Computed values

When amorphous 40.2Al₂O₃–23.8Y₂O₃–36.1HfO₂ (mol%) is calculated with r²SCAN+rVV10 (remark: a learned potential made the glass), the density is 5.37 g/cm³.